[r²SCAN] SrClBr (space group No. 166), in the unit cell of BaClBr (remark: without LO-TO splitting): highest zone-center phonon frequency = 155 cm⁻¹
[HSE] calcium triphosphide (CaP3) (space group No. 12) (remark: without LO-TO splitting): highest zone-center phonon frequency = 477 cm⁻¹
[r²SCAN] berthierite (FeSb2S4) (remark: without LO-TO splitting): highest zone-center phonon frequency = 351 cm⁻¹
[PET-MAD-S 1.6+D3(BJ) (machine-learned potential)] Ba4SSe3 (space group No. 47) (remark: without LO-TO splitting): highest zone-center phonon frequency = 191 cm⁻¹
[r²SCAN] lead cadmium telluride (Pb3CdTe4) (space group No. 47), ε_biax = -2% in the (001) plane (remark: without LO-TO splitting): highest zone-center phonon frequency = 116 cm⁻¹
[GGA-PBEsol] Sc6MnGa5 intermetallic (space group No. 71) (remark: without LO-TO splitting): highest zone-center phonon frequency = 290 cm⁻¹
[PET-OMat-S (machine-learned potential)] Ni3Cu7 (space group Cm) (remark: without LO-TO splitting): highest zone-center phonon frequency = 268 cm⁻¹
[WC] CuAl2PS2 (space group No. 119) (remark: without LO-TO splitting): highest zone-center phonon frequency = 465 cm⁻¹
[r²SCAN] Fe4GaAl5 (space group Pmmm) (remark: has imaginary modes; without LO-TO splitting): highest zone-center phonon frequency = 402 cm⁻¹
[PET-OMat-S+D3(BJ) (machine-learned potential)] Ga6AlAs6Sb (space group No. 160) (remark: without LO-TO splitting): highest zone-center phonon frequency = 369 cm⁻¹
[PET-OMat-S (machine-learned potential)] TiAl3-type Pd3In, 7.5 GPa (remark: without LO-TO splitting): highest zone-center phonon frequency = 215 cm⁻¹
[r²SCAN] silver thioarsenate (Ag3AsS4) (space group No. 31) (remark: without LO-TO splitting): highest zone-center phonon frequency = 384 cm⁻¹